Simulation summary

AlInN2 (R-3m), +2.25% shear strain between [1-100] and [0001] by LDA → E_strain 2.100 meV per atom, shear stress component 2.917 GPa
KCoNiIn9 (P-6m2), +2.4% biaxial strain in the (10-10) plane by PET-MAD-S 1.6 (machine-learned potential) → E_strain 7.039 meV per atom, half-trace of the in-plane stress tensor (compression negative) 1.916 GPa
zinc-blende ZnS (F-43m), -1.5% uniaxial strain along [111] by Stillinger-Weber (force field) → E_strain 0.945 meV per atom, uniaxial normal stress (compression negative) -1.046 GPa
ZnMgSe2 (R-3m), -1.2% uniaxial strain along [0001] by MACE-MPA-0 (machine-learned potential) → E_strain 0.894 meV per atom, uniaxial normal stress (compression negative) -1.186 GPa